Computed values

Task: estimate the r²SCAN+rVV10 result for RbN in Immm.
Answer: highest magnetic moment on any atom 0.30 Bohr magnetons, saturation magnetisation μ_0M_s 0.00 T and lowest energy among non-FM spin configurations, referenced to FM -27 meV per magnetic atom